According to r2SCAN, Li₂V(AsO₄)(CO₃) (space group P2₁/m) has a net magnetic moment of 0.00 μB per atom.

At the r2SCAN+rVV10 level, In₂CrGeSe₆ (space group C2/c) shows a net magnetic moment of 0.00 μB per atom.